DFT (r2SCAN) gives orthorhombic AuV3N in No. 65 a maximum ρλ over the transport axes of 35.0 ×10⁻¹⁶ Ω m².
DFT (r2SCAN) predicts that monoclinic Nd3TbP4O16 in No. 8 has an energy separation between the two highest valence bands of 0.01 eV.
DFT (r2SCAN) gives tetragonal CuZrGe2(103) surface in No. 129 a work function of 4.4 eV.
DFT (r2SCAN) gives orthorhombic ScC(001) surface in No. 62 a γ_surf of 2.0 J/m^2.
HSE06+BSE gives rhombohedral ThNF in No. 166 (+2.25% biaxial strain in the (0001) plane, other dimensions held) (remark: doubtful) an Eb^exc of the direct-exciton ground state of 0.546 eV and a refractive index at 589 nm including excitonic effects of 2.337.
DFT (r2SCAN) predicts that orthorhombic Ga5Ge in No. 65 has an unscreened Drude ħω_p of 10.86 eV, a smallest eigenvalue of the unscreened plasma frequency tensor of 10.78 eV, a lowest bulk plasmon energy of 14.55 eV, a localized surface plasmon resonance quality factor −ε1/ε2 at 633 nm of 2.0, a solar absorptance of an opaque sample of 9 % and a visible light transmittance of a 10 nm film of 7 %.
r2SCAN+rVV10 gives the cubic MgAu (110)/β-Zr2N2S (0001) interface a minimum interfacial distance of 2.15 angstrom and an interface dipole Δ of -0.11 eV.
r2SCAN with HSE06 band edges gives the interface between C49-TiSi2 and InAlP2 (110) (remark: this method failed a lab check: a barrier's change between two contacts on one III–V crystal; this method failed a lab check: a barrier's change between two nitrides or other such compounds on Si or Ge) a ΦBn of 0.89 eV and a ΦBp of 1.34 eV.
DFT (r2SCAN) predicts that orthorhombic Ga2In3Sr in No. 71 has a Vzz at the Sr nucleus of 1.74 ×10²¹ V/m², an asymmetry parameter of the electric field gradient at Sr of 0.89, a magnitude of CQ(Sr) of 12.8 MHz and a position of the highest-frequency peak in the strontium NQR spectrum of 1.99 MHz.
r2SCAN+rVV10 gives the (10-11) surface of As2Se3 in P-3m1 (ending in As over 3 Se) a scalar surface stress ½ Tr f (positive if tensile) of 0.3 N/m.
r2SCAN+U predicts that rhombohedral PuUO4 in No. 166 has a hull distance of 6 meV atom⁻¹ and a crystallographic density Dx of 11.22 g cm⁻³.
hybrid DFT (HSE06) predicts that tetragonal RuGeSi(001) surface in No. 129 (5.4 Å film) has an electronic DOS in a window of about ±0.2 eV centered on the Fermi energy of 0.432 states/eV per atom.
hybrid DFT (HSE06) predicts that monoclinic MgV3P4O14 in No. 14 has a largest magnitude of the magnetisation integrated over one V-centred atomic sphere of 2.23 μB.
DFT (r2SCAN) predicts that Y3Ag4Sn4 in Immm has a reflectance (λ = 450 nm) of 50 %, a reflectance (λ = 550 nm) of 49 %, a reflectance (λ = 633 nm) of 49 % and a reflectance (λ = 650 nm) of 49 %.
PET-OMat-S (machine-learned potential) gives YZn3Ru2 in Cmmm a wavenumber of the lowest-lying optical phonon at the Brillouin zone centre (negative if imaginary) of 24.98 cm⁻¹.
hybrid DFT (HSE06) gives V_Ga-F_O in beta-Ga2O3 in No. 12 a transition level ε(0/+) measured from the VBM of 0.99 eV, a transition level ε(0/+) measured down from the CBM of 3.20 eV, a transition level ε(−/0) measured from the VBM of 1.19 eV, a transition level ε(−/0) measured down from the CBM of 2.99 eV, a transition level ε(2−/−) measured from the VBM of 2.08 eV and a transition level ε(2−/−) measured down from the CBM of 2.10 eV.